First-principles data

HSEsol+SOC predicts that SrHOBr (P6₃mc) has a unit cell volume of 155.8 Å³ and a number of formula units Z of 2.
PBEsol+D3(BJ) predicts that Cd₃HgSe₃Te (P3m1) has a unit cell volume of 229.5 Å³ and a number of formula units Z of 1.
DFT-r2SCAN predicts that CsTl₃F₄ (Pm) has a unit cell volume (Z = 1) of 191.5 Å³.
MACE-MPA-0 (machine-learned potential) predicts that ordered Hf₀.₅Ti₀.₅O₂ (P4̄m2) has a unit cell volume (6 atoms) of 64.26 Å³.
DFT-r2SCAN predicts that Sc₆Rh₁₆Si₇ (Fm3̄m) has a unit cell volume of 1702 Å³, a number of atoms in the cell of 116 and a volume per atom of 14.67 Å³.
MACE-MPA-0 (machine-learned potential) predicts that TiTa2NbN4 (P2/m) has a unit cell volume of 84.46 Å³ and a number of atoms in the cell of 8.
PET-MAD-S 1.6 (machine-learned potential) gives Na₂SrGeS₄ (I4̄2m) a unit cell volume (Z = 2) of 385.1 Å³ and a volume per atom of 24.07 Å³.
r2SCAN+D3(BJ) predicts that As2S3 (C2/m) has a unit cell volume (Z = 4) of 432.5 Å³.
GFN1-xTB (tight binding) predicts that Nb2MoWS6Se2 (P1) has a unit cell volume of 201.6 Å³, a number of atoms in the cell of 12 and a volume per atom of 16.80 Å³.
r2SCAN+rVV10 gives tetragonal Cu₃SnS₄ a unit cell volume (16 atoms) of 303.2 Å³.
PET-OMAD-S+D3(BJ) (machine-learned potential) predicts that ordered Ga₀.₅Al₀.₅P (P3m1) has a unit cell volume (4 atoms) of 79.05 Å³.
r2SCANh predicts that SnAs₂O₇ (P2₁/c) has a unit cell volume (40 atoms) of 678.8 Å³.
DFT (LDA) predicts that BaSrOSe (P4/mmm) has a unit cell volume of 102.9 Å³, a number of formula units Z of 1 and a volume per atom of 25.72 Å³.
DFT-r2SCAN gives Ti₃RhIr₂ (Cmmm) a unit cell volume of 355.4 Å³ and a number of formula units Z of 4.
r2SCAN+U gives NaNi₂F₆ (Pmn2₁) a unit cell volume of 209.3 Å³ and a number of formula units Z of 2.
SevenNet-0+D3(BJ) (machine-learned potential) predicts that MgZnO2 (P-4m2) has a unit cell volume of 48.35 Å³ and a number of formula units Z of 1.